DFT results

At the MS1 level, Fe$_{2}$CoMn$_{2}$Ni in P4mm (remark: another spin order may be lower) shows a total magnetization per formula unit of 15.46 μ_B. At the optB88-vdW level, CdMn$_{2}$SnO$_{6}$ in P$\bar{3}$m1 (remark: another spin order may be lower) shows a total magnetization per formula unit of 7.63 μ_B. At the r²SCAN level, BeO in Pbca shows a total magnetization per formula unit of 0.00 μ_B. According to r²SCAN, L12 Co$_{3}$Pt has a total magnetization per formula unit of 6.30 μ_B. At the LDA level, PdFe in Pm$\bar{3}$m (remark: not the ground state) shows a total magnetization per formula unit of 3.34 μ_B. At the r²SCAN level, BaAl4O7 in C2/c shows a total magnetization per formula unit of 0.00 μ_B. At the HSE level, Mo$_{3}$Pt$_{12}$Al in P4/mmm (remark: another spin order may be lower) shows a total magnetization per formula unit of 5.60 μ_B. According to r²SCAN, Mn5Fe3 in Cmmm has a total magnetization per formula unit of 8.84 μ_B. According to r²SCAN, SrFe$_{12}$B$_{6}$ in R$\bar{3}$m has a total magnetization per formula unit of 26.46 μ_B. According to r²SCAN, Zr$_{4}$TaGa$_{3}$ in I4/mcm has a total magnetization per formula unit of 0.00 μ_B. According to r2SCAN+rVV10, LiPtIn$_{2}$ in Fm$\bar{3}$m has a total magnetization per formula unit of 0.00 μ_B. According to r²SCAN, HoPaO$_{4}$ in P4$_{2}$/mmc (remark: 4f moments left out) has a total magnetization per formula unit of 0.00 μ_B. At the GGA-PBE level, Ge$_{3}$Te$_{2}$Se in P3m1 shows a total magnetization per formula unit of 0.00 μ_B. At the LDA+U level, CoFBr in P2$_{1}$/m (remark: another spin order may be lower) shows a total magnetization per formula unit of 3.0 μ_B. At the r²SCAN level, CoC in Pnma (remark: another spin order may be lower) shows a total magnetization per formula unit of 1.83 μ_B. According to r²SCAN, K$_{4}$MnNp$_{3}$O$_{12}$ in Im$\bar{3}$m has a total magnetization per formula unit of 0.00 μ_B. According to r²SCAN, Ni$_{3}$AlB$_{6}$O$_{15}$ in R3 (remark: another spin order may be lower) has a total magnetization per formula unit of 3.0 μ_B. At the r²SCAN level, Ta$_{6}$WMnFe$_{8}$Sb$_{8}$ in F$\bar{4}$3m shows a total magnetization per formula unit of 3.00 μ_B. At the r²SCAN level, Sc4TiN5 in I4/mmm shows a total magnetization per formula unit of 0.00 μ_B. According to r2SCAN+rVV10, NiPSe3 in C2/m (remark: not the ground state) has a total magnetization per formula unit of 2.0 μ_B. According to r²SCAN, HfMoB$_{2}$ in Amm2 has a total magnetization per formula unit of 0.00 μ_B. According to r²SCAN, Hf$_{2}$Be$_{4}$O in P$\bar{6}$m2 has a total magnetization per formula unit of 0.00 μ_B. According to r²SCAN, Ba$_{2}$ZrSnO$_{6}$ in Fm$\bar{3}$m has a total magnetization per formula unit of 0.00 μ_B. According to r2SCAN+rVV10, Zn$_{3}$O$_{2}$Te in P1 has a total magnetization per formula unit of 0.09 μ_B. At the r²SCAN level, Pd$_{4}$Cu$_{3}$ in C2/m shows a total magnetization per formula unit of 0.00 μ_B. According to r2SCAN+rVV10, TiTa$_{6}$Re$_{5}$ in Cmmm has a total magnetization per formula unit of 0.00 μ_B. At the r²SCAN level, CaCeBi2O6 in P-1 shows a total magnetization per formula unit of 0.00 μ_B. At the N12 level, NaVF$_{3}$ in Imma (remark: other calculations of this phase find no net moment) shows a total magnetization per formula unit of 3.0 μ_B. At the r²SCAN level, HfTi$_{5}$Fe$_{4}$ in P4/mmm shows a total magnetization per formula unit of 0.00 μ_B. At the r2SCAN+rVV10 level, Ti2O3(CNO)2 in P-1 shows a total magnetization per formula unit of 0.00 μ_B. According to r²SCAN, Sr$_{3}$GeO$_{5}$ in P6$_{3}$mc has a total magnetization per formula unit of 0.00 μ_B. At the r²SCAN level, Y$_{3}$GaS$_{6}$ in Cmc2$_{1}$ shows a total magnetization per formula unit of 0.00 μ_B.